## Y₅Pd₄In [P4/mmm]
r2SCAN results
volume of the unit cell (Z = 1): 224.3 Å³

## Be₂Zn₂TeSe₃ [Pm]
r2SCAN results
unit cell volume: 169.9 Å³
number of formula units Z: 1

## CsKScBiS4 [P2/m]
PBEsol results
unit-cell volume: 207.4 Å³
number of atoms in the cell: 8

## TiPd₄ [I4/m]
PBEsol results
cell volume V (Z = 2): 145.9 Å³

## perovskite BaZrS₃
r2SCAN results
unit-cell volume (20 atoms): 503.0 Å³
volume per atom: 25.15 Å³

## Cu3AsTe2Se2 [C2]
MACE-MPA-0 (machine-learned potential) results
cell volume: 395.8 Å³
number of formula units Z: 2

## HfNi₂B₂ [I4/mmm]
r2SCAN results
unit-cell volume (10 atoms): 100.9 Å³
volume per atom: 10.09 Å³

## cuprite (Cu₂O)
PBE+D3 results
volume of the unit cell (6 atoms): 79.46 Å³

## GaAlO₃ [Pm3̄m]
r2SCAN results
unit-cell volume: 47.55 Å³
number of formula units Z: 1

## Ti₃IrPt₂Si₃ [P3m1]
MACE-MPA-0 (machine-learned potential) results
conventional cell volume (Z = 1): 155.3 Å³
volume per atom: 17.25 Å³

## Sn₆Pb₅Si [P1]
PET-OMat-S (machine-learned potential) results
volume of the unit cell: 454.1 Å³
number of atoms in the cell: 12

## WNb₂Si₂ [P4/mbm]
r2SCAN results
unit cell volume: 152.7 Å³
number of formula units Z: 2